Cl4GaLi (No. 14), (100) face, Cl termination above GaCl | r²SCAN | filled surface states above valence top 0.25 eV | tensile surface stress averaged over directions 0.1 N/m
zinc-blende GaAs (F-43m), As on Ga's site next to As on Ga's site | HSE06 | transition level above valence band (+3/+2) 0.04 eV | transition level below conduction band (+3/+2) 1.31 eV
cubic CsPbF3(110) grown on cubic InSb(110) | r2SCAN+rVV10 | work of separation 0.61 J/m² | shortest distance across 2.20 Å | interface dipole -1.45 eV
Ge4HfNi6 (No. 187), neutral Ni monovacancy (11-fold site), 33-atom simulation cell | r2SCAN+rVV10 | density of states within about 0.4 eV of the Fermi level 0.489 states/eV per atom
FeP4Ru6 (No. 187) | r²SCAN | states at the Fermi level per eV per atom of its element (Fe 3d) 0.34 | states at the Fermi level per eV per atom of its element (Ru 4d) 0.48 | states at the Fermi level per eV per atom of its element (P 3p) 0.097
RhTe8Y9 (No. 148) | r2SCAN+rVV10 | net magnetic moment 0.00 μB per atom
O2PdRh delafossite | r²SCAN | plasma energy 3.4 eV | root mean square Fermi speed 0.60 ×10⁶ m/s | coupling weighted logarithmic mean phonon energy 14 meV | coupling weighted root mean square phonon energy 20 meV | lambda times mean square phonon energy 49 meV² | phonon energy below which half of lambda lies 12 meV
MgCdS2 (P-4m2), holes | HSE06 with spin–orbit coupling | highest power factor over relaxation time (with a coefficient of at least 100 microvolt per K, 300 K) 17 ×10¹⁰ W/(m K² s)
tetragonal TiSb2(101) on a cubic CoSb3(110) substrate | r2SCAN+rVV10 with HSE06 band edges (remark: this method failed a lab check: a barrier's change between two metals on one substrate) | electron barrier 0.68 eV | hole barrier 0.12 eV
AsO3Sc (No. 160) | HSE06 | calculated smallest direct gap 5.822 eV
BaO6PtPu (No. 163) | r²SCAN | magnetisation 0.16 T
Cd4SeSPo2 (I-4) | LDA | volume 29.9 Å³ per atom
C6H4N3Cl (No. 2) | r2SCAN+rVV10 | elastic constant (C11) 40.1 GPa | elastic constant (C12) 5.2 GPa | elastic constant (C13) 5.0 GPa | elastic constant (C22) 21.5 GPa | elastic constant (C23) 10.1 GPa | elastic constant (C33) 46.1 GPa
BaInO6Te (No. 149) | r²SCAN | magnetisation 0.079 T | spin polarisation at Fermi level -100 %
LiMoS2 (No. 2) | r²SCAN | hole Frohlich coupling 1.52 | hole polaron binding 67 meV | hole polaron mass 7.3 m_e | mean longitudinal polar phonon 42 meV
diamond (C), N at a substitutional site | HSE06 | zero phonon line (hole capture at charge 0) 3.48 eV | relaxation energy (hole capture at charge 0) 1.36 eV | mean phonon energy (hole capture at charge 0) 72 meV | lower bound on the Huang Rhys factor (hole capture at charge 0) 18.7 | classical barrier to nonradiative capture (hole capture at charge 0) 0.83 eV | emission peak if radiative (hole capture at charge 0) 2.12 eV
InPSe2S2 (C2) | r2SCAN and r2SCAN+rVV10 (remark: signs depend on the cell's orientation) | Pockels coefficient (r43) 4.16 pm/V | Pockels coefficient (r22) -0.93 pm/V
CsLaS2 (No. 166) | r2SCAN+rVV10 | rms displacement at 298 K (Cs, c) 0.117 Å | rms displacement at 298 K (Cs, perpendicular to c) 0.145 Å | rms displacement at 298 K (La, c) 0.104 Å | rms displacement at 298 K (La, perpendicular to c) 0.086 Å | rms displacement at 298 K (S, c) 0.106 Å | rms displacement at 298 K (S, perpendicular to c) 0.103 Å
In3GaS2Te4 (P1) | PET-OMat-S (machine-learned potential) | bulk modulus 17 GPa
Cu9SbAs2S12 (I-42m) | r2SCAN with spin–orbit coupling (remark: The undoped crystal's own electrons and holes change the coefficient by 10 μV/K or more up to 10²⁰ per cm³ at 300 K, up to 10²⁰ at 600 K and up to 10²¹ at 900 K, and the second set's often at heavier doping and lower temperature too. Those values hang on the overlap, and on giving electrons and holes the same relaxation time. r2SCAN can close a real gap. HSE06 gives these bands a gap of 0.62 eV) | undoped Seebeck coefficient (300 K) 35 μV/K | undoped Seebeck coefficient (600 K) 32 μV/K | undoped Seebeck coefficient (900 K) 31 μV/K
Zn22Zr (No. 227) | r²SCAN | formation energy -0.08 eV per atom
La4MgSi3O13 (P63) | r2SCAN with spin–orbit coupling | valence spin splitting 0.00 meV | conduction spin splitting 0.00 meV
BaBeSi (No. 194) | r2SCAN+rVV10 | mean energy of a set of vacancies 1.50 eV
CdMnSe2 (No. 8), ε_biax = +1.6% in the (001) plane, all other strains zero | LDA | largest spin moment on one atom 4.088 μB